Calculated properties

According to HSE06, a N-on-O substitution (N_O) in Sr3MgPtO6 (R-3c, #167) has a transition level above valence band (+1/0) of 0.86 eV, a transition level below conduction band (+1/0) of 3.63 eV, a transition level above valence band (0/-1) of 2.07 eV and a transition level below conduction band (0/-1) of 2.42 eV.

At the vdW-DF3-opt2 level, InS (R-3m) shows an energy relative to the Pnnm structure of 21.63 meV/atom.

According to r²SCAN, NaZnSb (F-43m, #216) has a density of 4.715 g/cm³, a mean distance to the nearest neighbour of 2.886 Å, a lattice constant a of 6.665 Å and a mean distance from the Zn site to its 4 nearest neighbours of 2.886 Å.

At the PET-OMat-S (machine-learned potential) level, MgZn3Si4As8 (P1, #1) shows a lowest optical phonon at the zone centre (negative if imaginary) of 56.68 cm⁻¹.

At the PET-OMAD-S (machine-learned potential) level, MgZn3Hg2Te2Se4 (Cm, #8) shows a bulk modulus of 50 GPa.

According to r²SCAN, Mg2Pd9Zn (P4/mmm, #123) has a states at the Fermi level per eV per atom of its element (Pd 4d) of 1.05 and a states at the Fermi level per eV per atom of its element (Zn 3d) of 0.012.

According to r²SCAN, Mg2NiIn (P6_3/mmc, #194) has a mean Bader basin volume (Mg) of 7.3 Å³, a mean Bader basin volume (Ni) of 30.1 Å³ and a mean Bader basin volume (In) of 28.6 Å³.

Experimentally, AlN (phase not stated) has a defect level above the valence band of 0.5 eV (for Mg, 10 K, acceptor, approximate, photoluminescence). Experimentally, AlN (wurtzite, P63mc) has a defect level above the valence band of 0.51 eV (for Mg, acceptor). According to HSE06, a Mg-on-Al substitution (Mg_Al) in AlN (Fm-3m, #225) has a transition level above valence band (0/-1) of 0.05 eV and a transition level below conduction band (0/-1) of 6.00 eV.